Computed values

lithium tetrabromogallate (space group I-4) was studied in r2SCAN, where its unit cell volume equals 384.6 Å³ and its number of atoms in the cell equals 12.
Pb2CdO2Cl2 (space group C2/m) was studied in rev-vdW-DF2, where its volume of the unit cell (Z = 2) equals 306.2 Å³.
Na2NiVO4 (space group C2/m) was studied in SevenNet-0 (machine-learned potential), where its unit cell volume equals 169.7 Å³, its number of atoms in the cell equals 16 and its volume per atom equals 10.60 Å³.
intermetallic Ba2CuAl7 (space group P-4m2) was studied in LDA, where its cell volume (10 atoms) equals 217.4 Å³.
Within PBEsol, pyrite iridium diselenide is found to have a unit-cell volume of 217.0 Å³ and a number of formula units Z of 4.
the cadmium zinc oxide CdZn5O6 (space group C222) was studied in PBEsol, where its volume of the conventional unit cell (Z = 2) equals 297.5 Å³ and its volume per atom equals 12.40 Å³.
Within LDA, NaBiS2 (space group P4/mmm) is found to have a cell volume (Z = 1) of 89.00 Å³.
the magnesium cadmium tin antimonide MgCdSn2Sb4 (space group I-4) was studied in PBEsol, where its conventional cell volume equals 548.6 Å³ and its number of atoms in the cell equals 16.
Li7AgCo8C32O32 (space group Cm) was studied in r2SCAN, where its cell volume equals 2659 Å³ and its number of atoms in the cell equals 160.
samarium (space group P6_3/mmc) was studied in PBE, where its volume of the unit cell (2 atoms) equals 77.17 Å³.
Within vdW-DF2, LaIr2 (space group Fd-3m) is found to have a unit cell volume (24 atoms) of 507.8 Å³.
Within PET-OMat-S (machine-learned potential), Al7P3SbAs3 (space group P1) is found to have a unit-cell volume (14 atoms) of 323.9 Å³.
Within r2SCAN, Mn2AlGe2 (space group P4/mmm) is found to have a conventional cell volume of 77.15 Å³, a number of atoms in the cell of 5 and a volume per atom of 15.43 Å³.
the cadmium mercury oxide Cd2HgO3 (space group Imm2) was studied in GAM, where its volume of the conventional unit cell (Z = 2) equals 218.8 Å³ and its volume per atom equals 18.24 Å³.
Within PET-OMat-S (machine-learned potential), the barium iron antimonide BaFe2Sb2 (space group I4/mmm) (remark: not the ground state) is found to have a volume of the unit cell (Z = 2) of 236.5 Å³.
C14 Laves phase TiFe2 (space group P6_3/mmc) was studied in PBE (remark: doubtful), where its unit cell volume equals 152.6 Å³ and its number of atoms in the cell equals 12.